First-principles data

| compound | space group | system | functional | remark | result |
|---|---|---|---|---|---|
| rhombohedral intermetallic Nb$_2$Co$_3$Ir | R$\bar{3}$m, no. 166 | - | MS-B86bl | - | E$_{form}$ -0.2 eV/atom |
| cubic aluminum indium nitride AlIn$_3$N$_4$ | P$\bar{4}$3m, no. 215 | in the unit cell of ScIn$_3$N$_4$ | GFN1-xTB (tight binding) | - | wavenumber of the lowest-lying optical phonon at the Brillouin zone centre (negative if imaginary) 51.63 1/cm |
| monoclinic nickel silver antimonide NiAgSb$_4$ | P2$_1$/c, no. 14 | - | r2SCAN meta-GGA | - | average QTAIM atomic volume of Ni 14.3 Å^3; average QTAIM atomic volume of Ag 20.2 Å^3; average QTAIM atomic volume of Sb 25.9 Å^3 |
| orthorhombic Sr$_4$SSe$_3$ | Cmmm, no. 65 | - | DFT (PBEsol) | - | bulk modulus K 47 GPa |
| trigonal TiHf$_2$K$_6$Te$_6$Cl$_3$ | P$\bar{3}$1m, no. 162 | - | r²SCAN+rVV10 | the magnetic order is undecided | magnetization M 0.0 μB/atom |
| tetragonal AgLiSO$_4$ | I$\bar{4}$, no. 82 | - | PBEsol+D3 | without LO-TO splitting | top zone-centre optical mode 1049 1/cm |
| monoclinic indium aluminum chromium selenide InAl$_2$CrSe$_6$ | C2/c, no. 15 | - | r²SCAN shifted to the HSE06 gap | - | n$_∞$ 2.79; high-frequency dielectric constant ε$_∞$ 7.77; 589 nm refractive index 3.26; double refraction at long wavelengths 0.034; Δn at 589 nm 0.122; absorption threshold for vertical transitions at α = 1 μm⁻¹ 1.71 eV |
| K2NiF4-type Ca$_2$SiO$_4$ | I4/mmm, no. 139 | - | DD-RSH-CAM | - | theoretical DD-RSH-CAM E$_g$(min. direct) − E$_g$(fundamental) 0.81 eV |
| monoclinic yttrium lutetium tungsten nitride YLuW$_2$N$_6$ | C2/c, no. 15 | - | HSE06 hybrid DFT | - | cell volume per atom 15 Å³/atom |
| monoclinic sodium actinium plutonium selenide Na$_3$Ac$_2$PuSe$_6$ | C2/m, no. 12 | - | r²SCAN+rVV10 | - | nearest-neighbour Pu–Se distance 2.96 Å; nearest-neighbour Na–Se distance 3.04 Å; nearest-neighbour Ac–Se distance 3.08 Å |
| Ca3HgBr8 | R-3m | - | r²SCAN+rVV10 | - | E$_{form}$ -1.8 eV/atom |
| rhombohedral yttrium bismuth oxide Y$_3$BiO$_6$ | R$\bar{3}$, no. 148 | - | r2SCAN meta-GGA | - | frequency of the strongest IR mode 247 1/cm; intensity of the strongest IR band 2730 km/mol; total infrared intensity 9498 km/mol; largest ω$_{LO}$ among the polar modes 595 1/cm |
| marcasite-type FeSe$_2$ | Pnnm, no. 58 | O replacing Se, in the growth environment that most promotes this defect | r²SCAN with HSE06 band edges | further charges may be stable | formation energy (E$_F$ = E$_g$/2) 2.99 eV |
| monoclinic hafnium molybdenum germanide HfMoGe$_4$ | C2/m, no. 12 | - | HSE03 | - | theoretical band-gap energy 0.0 eV |
| TlCe4S8 | C2/m | - | r²SCAN+rVV10 | - | number of electrons in occupied 6s states per Tl atom 1.9; DOS-weighted average of E − E$_F$ over occupied Tl 6s states -4.42 eV; number of electrons in occupied 6p states per Tl atom 0.9; number of electrons in occupied 5d states per Ce atom 2.0; number of electrons in occupied 4f states per Ce atom 1.0; DOS-weighted average of E − E$_F$ over occupied Ce 4f states -1.37 eV |
| orthorhombic strontium copper phosphide Sr$_3$Cu$_6$P$_5$ | Pmmn, no. 59 | - | r2SCAN meta-GGA | - | ħω_p 3.16 eV; RMS Fermi velocity 4.45 ×10⁵ m/s; ρλ 23.9 ×10⁻¹⁶ Ω m²; smallest intraband plasma frequency 1.62 eV; highest plasma frequency ω$_p$ in any direction 3.92 eV; ρλ product along the best axis 14.8 ×10⁻¹⁶ Ω m² |